1. scheelite-type LaNaO₈W₂ in I-4: an optimally tuned hybrid with spin-orbit coupling calculated bandgap energy 6.52 eV [measured: LaNaO8W2 (I41/a): optical gap = 4.07 eV (powder, UV absorption spectroscopy)]
2. HSeY in P-6m2, +2.4% uniaxial deformation along [11-20]: GW (G0W0@PBE) calculated bandgap energy 2.26 eV
3. AlCo in Pm-3m, fixed IrAl cell: optB86b-vdW (remark: without LO-TO splitting) highest Γ-point phonon frequency 230 cm-1
4. GeC in R-3m: PET-OMAD-S (machine-learned potential) atomic volume 12.2 Å³/atom
5. anatase HfO₂, temperature: 300: Boltzmann equation in PBEsol average lattice thermal conductivity at 300 K from the Boltzmann transport equation (PBEsol) 13.99 W/(m K) [measured: HfO2 (monoclinic, P21/c): thermal conductivity = 1.67 W/(m K) (311 K)]
6. OPb in P4/nmm: G0W0 with spin-orbit coupling calculated bandgap energy 2.30 eV [measured: band gap = 1.9 eV (litharge (α, tetragonal))]
7. Sb2Te3 in Pnma, sheet, 1 layer: PBE+D3 cleavage energy E_cl 0.32 J/m^2
8. KV2O4 in Pmmn: r²SCAN+U mass per unit volume 3.58 g/cm3, energy relative to competing phases 28 meV atom⁻¹
9. Br₂Cl₂GaK in C2/m: rev-vdW-DF2 calculated direct gap E_g,dir 1.628 eV
10. In₂KMg₃ in P6/mmm: r²SCAN calculated bandgap energy 0.00 eV
11. C15 Laves phase BaPd2 in Fd-3m: linear response in PBEsol λ_ep 0.11
12. AlBiO₃ in Cm: r²SCAN+rVV10 atomic volume 11.7 Å³/atom
13. F₂GaH₂N in Cmcm: r²SCAN+rVV10 mass per unit volume 3.71 g/cm3, energy relative to competing phases 5 meV atom⁻¹, cohesive energy of the solid 4.00 eV/atom
14. HfSeTe, freestanding sheet, bilayer, parallel stacking, Te over Te: PBE+rVV10L electronic density of states near the Fermi level (within about 0.2 eV) 0.221 states/eV per atom
15. Al₆NP₅ in P31m: GGA-PBEsol average electronic part of the relative permittivity 8.447, directionally averaged lattice thermal conductivity κ_L at 300 K 42.60 W/(m K), κ_L perpendicular to c at 300 K 43.48 W/(m K), κ_L along the c axis at 300 K 40.86 W/(m K), average κ_L at 300 K (isotopically pure) 42.60 W/(m K), zero-frequency electronic refractive index (directional average) 2.906
16. Li9Ni4Ti3O16 in R3m: r²SCAN+U mass per unit volume 4.24 g/cm3, electronic density of states at the Fermi level N(E_F) 0.122 per eV per atom
17. β-CrCsI₃: GGA-PBE net magnetization 0.00 μB per atom
18. Hf₅NSi₃ in I4/mcm: r²SCAN+rVV10 calculated bandgap energy 0.00 eV
19. As₄Fe₂GeK₂ in P4₂/mcm: r²SCAN calculated direct gap E_g^dir 0.11 eV
20. NaSe₂Y in R-3m: r²SCAN+rVV10 heat of formation -2.00 eV/atom
21. Ca2RhAl in R3m: r²SCAN net magnetization 0.00 μB per atom
22. hexagonal B₂Nb: GGA-PBEsol bulk modulus B 303 GPa
23. CrB-type ScSi: GGA-PBE electronic density of states near the Fermi level (within about 0.2 eV) 0.515 states/eV per atom
24. CCl₄F₄Ti in P-1: r²SCAN+rVV10 net magnetization 0.00 μB per atom